Computed values

monoclinic AlSi<sub>6</sub> (space group No. 15); r²SCAN; density 2.35 g/cc; decomposition energy ΔE<sub>d</sub> (compound minus competing phases) 40 meV/atom; cohesion energy 4.47 eV per atom; DOS at E<sub>F</sub> 0.07 per eV per atom
monoclinic Ta<sub>5</sub>Pt (space group No. 12), (100) biaxial strain, ε<sub>∥</sub> = +1.5%, ε<sub>⊥</sub> = 0; EAM (force field); min. optical phonon freq. at Γ (imag. as negative) 72.45 cm⁻¹